UAg2Si2 in I4/mmm by PET-OMat-S (machine-learned potential) -> volume 18.4 Å³ per atom